Simulation summary

1. Au6GaBi (P4/mmm): r²SCAN PDOS(EF) of gold 5d orbitals per eV per atom of Au 0.10, PDOS(EF) of gallium 4s orbitals per eV per atom of Ga 0.071, PDOS(EF) of gallium 4p orbitals per eV per atom of Ga 0.46, PDOS(EF) of bismuth 6s orbitals per eV per atom of Bi 0.010, PDOS(EF) of bismuth 6p orbitals per eV per atom of Bi 0.75